- MoPO5 (space group C2/c), pressure: 6 GPa: PBEsol+DMFT linear specific heat coefficient γ 28.196 mJ/(mol K²)
- NiTiPt (space group Imma), at 4.5 GPa: PBEsol+DMFT linear specific heat coefficient γ 4.617 mJ/(mol K²)
- ZrCo2Ni4 (space group I4/mmm): PBEsol+DMFT linear specific heat coefficient γ 54.740 mJ/(mol K²)
- RuHf2Ta2 (space group I4/mmm): PBEsol+DMFT linear specific heat coefficient γ 12.900 mJ/(mol K²)